Computed values

- Rb₂Al(IO₃)₆ in R3̄, no. 148: r²SCAN saturation magnetisation μ_0M_s 0.020 T, spin polarisation P(EF) -16 %
- La₂Ni₁₆In in R3m, no. 160: r²SCAN saturation magnetisation μ_0M_s 0.30 T, spin polarisation P(EF) -61 %